{"compound": "baddeleyite (ZrO2)", "system": "(F_{O}–La_{Zr}) defect complex", "method": "HSE", "(+/0) charge transition level above the VBM [eV]": 0.53, "(+/0) charge transition level below the CBM [eV]": 4.68}
{"compound": "K2Ca3F8", "space_group": "C2/m", "method": "HSE", "computed smallest valence-to-conduction band separation at the same k-point [eV]": 8.60, "computed fundamental gap including spin–orbit effects [eV]": 8.52}
{"compound": "BaLaAl4", "space_group": "F-43m", "method": "r²SCAN", "elastic stiffness constant C11 [GPa]": 112, "elastic stiffness constant C12 [GPa]": 28.4, "elastic stiffness constant C44 [GPa]": 38.7}
{"compound": "SrTiPd2Sb2", "space_group": "I-42d", "system": "(101) surface", "method": "r²SCAN", "surface energy σ [J m-2]": 0.83}